{"formula": "BaCu₂CdF₈", "sg": "I422, No. 97", "xc": "r2SCAN meta-GGA", "magnetic moment [μB/formula unit]": 0.00}
{"formula": "TaW₂Te₆", "sg": "Cm, No. 8", "xc": "vdW-DF-cx", "total spin moment [μB per formula unit]": 0.00}
{"formula": "CoNi2Ga2Ge", "sg": "Cmmm", "xc": "r2SCAN meta-GGA", "net magnetic moment [μB per formula unit]": 0.00}
{"formula": "Mg₂CrV₃O₁₁", "sg": "P1̄, No. 2", "xc": "r2SCAN+U", "net moment per formula unit [μB]": 0.00}
{"formula": "LiTaWO₆", "sg": "R3, No. 146", "xc": "r2SCAN+rVV10", "magnetic moment [μB/formula unit]": 0.00}
{"formula": "zirconium(I) bromide (ZrBr)", "sg": "C2/m, No. 12", "xc": "DFT (PBE)", "magnetic moment [μB/formula unit]": 0.00}
{"formula": "potassium diiodoaurate(I) (KAuI₂)", "sg": "C2/m, No. 12", "xc": "r2SCAN+rVV10", "magnetic moment [μB per formula unit]": 0.00}
{"formula": "GeSiB₅", "sg": "C2, No. 5", "xc": "r2SCAN+rVV10", "magnetic moment [μB/formula unit]": 0.00}
{"formula": "ZrGaSi", "sg": "Cmcm, No. 63", "xc": "r2SCAN meta-GGA", "magnetic moment per formula unit [μB]": 0.00}
{"formula": "CdCoO₂", "sg": "Cmmm, No. 65", "xc": "r2SCAN meta-GGA", "net magnetic moment [μB/formula unit]": 0.00}
{"formula": "full-Heusler GdPd₂Sb", "xc": "r2SCAN meta-GGA", "net magnetic moment per formula unit [μB]": 0.00}
{"formula": "Sr₂LuRuO₆", "sg": "P4/mmm, No. 123", "xc": "DFT (PBEsol)", "remark": "not the ground state", "magnetic moment per formula unit [μB]": 2.48}
{"formula": "Ag₈Cd₄Ge₃IrTe₁₂Se₄", "sg": "Cm, No. 8", "xc": "r2SCAN+rVV10", "total spin moment per formula unit [μB]": 0.00}
{"formula": "chalcopyrite CdSnP2", "sg": "I-42d", "xc": "r2SCAN+rVV10", "magnetic moment [μB per formula unit]": 0.00}
{"formula": "MgTiN₂", "sg": "Cm, No. 8", "xc": "r2SCAN meta-GGA", "net magnetic moment [μB per formula unit]": 0.00}
{"formula": "Ni5CuAl2", "sg": "I4/mmm", "xc": "r2SCAN meta-GGA", "magnetic moment [μB per formula unit]": 0.74}